DFT results

crystal & symmetry & system & functional & remark & result & measured \\
\hline
FeB4–AlN(000-1) interface & - & - & r2SCAN with HSE06 band edges & this method failed its lab check & electron injection barrier 0.96 eV; hole injection barrier 4.65 eV & - \\
Pb2Cs2S3 & P21/c, No. 14 & - & r2SCAN+rVV10 & - & Cs 5p PDOS per atom integrated over occupied states 6.0; occupied Cs 5p band center relative to the valence band maximum -8.42 eV; Pb 6s PDOS per atom integrated over occupied states 1.8; occupied Pb 6s band center relative to the valence band maximum -7.43 eV; Pb 6p PDOS per atom integrated over occupied states 1.8; S 3p PDOS per atom integrated over occupied states 4.9 & - \\
LaTl3S3(201) surface & P21/m, No. 11 & - & r2SCAN+rVV10 & - & surface energy per unit area 0.2 J/m² & - \\
Cs2HgS2 & I4/mmm & - & DFT-HSE06 & - & computed smallest direct gap 3.114 eV & - \\
ZnRu3Mn2 & P-3m1, No. 164 & - & PET-OMat-S (machine-learned potential) & - & cell volume per atom 13 Å3/atom & - \\
C18H16N2O2S2 & P-1, No. 2 & - & r2SCAN+rVV10 & - & cell volume per atom 10 Å3/atom & - \\
Ba2Co3O6(O2) & I-42m & - & DFT-HSE06 & - & total magnetic moment per atom 0.4 μB/atom & - \\
GaInAu & F-43m, No. 216 & - & DFT-r2SCAN & - & volume-normalized absorption cross section of a small nanosphere in water (400–700 nm) 8.1 μm²/μm³; volume-normalized absorption cross section of a small nanosphere in water (700–1350 nm) 4.3 μm²/μm³ & - \\
C18H14O4 & P-1, No. 2 & - & r2SCAN+rVV10 & - & electron effective mass along a direction 2° from [100] 1.6 mₑ; electron effective mass at 3° from the normal to the ac plane 15 mₑ & - \\
ZnAgLaSr & F-43m, No. 216 & - & DFT-r2SCAN & - & real part of the dielectric function at 633 nm -2.5; absorptive part ε_2 of the complex permittivity for 633 nm light 14 & - \\
AlAg2BSe4 & I-4, No. 82 & - & DFT-r2SCAN & - & elastic constant C16 0.3 GPa & - \\
Ag2MgSbS4 & I-4 & - & r2SCAN+rVV10 & - & μ_0M_s 0.053 T; spin polarization at the Fermi level 33 % & - \\
Sr3Cu2As4 & C2/m & - & DFT-r2SCAN & - & N_4d(E_F) of Sr in states/(eV·Sr atom) 0.016; N_3d(E_F) of Cu in states/(eV·Cu atom) 0.014; N_4s(E_F) of As in states/(eV·As atom) 0.004; N_4p(E_F) of As in states/(eV·As atom) 0.058 & - \\
TaSr3NaS6 & R-3c, No. 167 & - & DFT-r2SCAN & - & electric field gradient (EFG) V_zz at sodium nuclei -0.79 ×10²¹ V/m²; EFG asymmetry parameter η at the Na site 0.00; Na quadrupolar coupling constant C_Q (absolute value) 1.98 MHz; highest Na NQR frequency 0.988 MHz; electric field gradient (EFG) V_zz at strontium nuclei -3.81 ×10²¹ V/m²; EFG asymmetry parameter η at the Sr site 0.23 & - \\
sillimanite (Al2SiO5) & - & B_Si defect & r2SCAN with HSE06 band edges & further charges may be stable & zero-phonon line for electron capture in charge state 0 5.27 eV; E_rel (e⁻ capture at q = 0) 0.98 eV; mean phonon energy ħω for electron capture at q = 0 94 meV; HR factor S, lower limit (e⁻ capture, charge state 0) 10.4; classical activation energy for non-radiative electron capture by a centre of charge 0 4.70 eV; photoluminescence peak energy for radiative recombination of a conduction-band electron with the defect in charge state 0 4.29 eV & - \\
Y3O4I & P4/mmm, No. 123 & - & DFT (LDA) & - & m_e* 0.97 mₑ & - \\
AgK2Sb & Cmcm, No. 63 & - & r2SCAN+rVV10 & without LO-TO splitting & highest optical phonon frequency at Γ 195 cm⁻¹ & - \\
HfO2 & P42/nmc, No. 137 & - & DFT-HSE06 & - & ion-clamped dielectric constant 4.45; refractive index 2.11; optical birefringence 0.094; below-gap reflectance 0.127; electronic polarizability 4.25 Å³ per formula unit & HfO2 (phase not stated): electronic permittivity = 4 (refractive index squared), refractive index = 1.95 (infrared) \\
hcp Zr(10-10) surface & - & Zr termination above Zr & DFT-r2SCAN & - & directionally averaged tensile surface stress 1.7 N/m & - \\
VCrS3 & P21/m, No. 11 & T = 600 K & DFT-r2SCAN & - & a-axis lattice thermal conductivity 4.0 W m⁻¹ K⁻¹; lattice thermal conductivity along the b axis 7.9 W m⁻¹ K⁻¹; LTC along the c-axis 3.5 W m⁻¹ K⁻¹ & - \\
Ru3Co2Ni & P3m1 & - & DFT-r2SCAN & - & v_t (polycrystal) 3.556 km/s; θ_D^el 510.2 K & - \\
AuPd3Sb & C2/c, No. 15 & - & DFT-r2SCAN & - & electronic density of states at the Fermi level N(E_F) 0.46 per eV per atom & - \\
ZrTi2B6 & P6/mmm & - & DFT-r2SCAN & - & maximum ρλ over the transport axes 26.2 ×10⁻¹⁶ Ω m² & - \\
Fe2Mn & I41/amd, No. 141 & - & DFT-r2SCAN & - & average partial charge on manganese by Bader partitioning 0.22 e; average partial charge on iron by Bader partitioning -0.11 e & - \\
ZnHfF6 & R-3 & - & DFT-r2SCAN & - & elastic constant C11 39.3 GPa; elastic constant C12 -20.7 GPa; elastic constant C13 14.0 GPa; elastic constant C33 70.6 GPa; elastic constant C44 35.3 GPa; elastic constant C14 -16.4 GPa & - \\
Ir2NiV & R-3m, No. 166 & - & DFT-r2SCAN & - & electronic density of states at the Fermi level N(E_F) 0.59 per eV per atom & - \\
CoFeNbTi & F-43m, No. 216 & - & DFT-r2SCAN & - & heat of formation -0.2 eV per atom & - \\
ZnAg2Cl4 & I-42m, No. 121 & - & HISS+SOC & - & lowest optical-branch frequency at the BZ center (negative for an imaginary mode) 33.44 cm⁻¹ & - \\
RhCo3 & Pmm2, No. 25 & - & DFT-r2SCAN & - & Co 3d PDOS per atom integrated over occupied states 7.7; Co 3d-band center vs. E_F (occupied states) -2.82 eV; Rh 4d PDOS per atom integrated over occupied states 8.4; Rh 4d-band center vs. E_F (occupied states) -3.16 eV & - \\
Sb & Im-3m & at 4 GPa & vdW-DF & - & computed VBM–CBM gap 0.0 eV & Sb (amorphous) at ambient pressure: band gap = 0.1 eV \\
Ga2Pt5Fe & Cmmm, No. 65 & - & DFT-r2SCAN & - & average vacancy-set energy 0.87 eV & - \\
GaCo3Gd3 & Cmcm, No. 63 & - & DFT-r2SCAN & - & bulk elastic modulus 75 GPa & - \\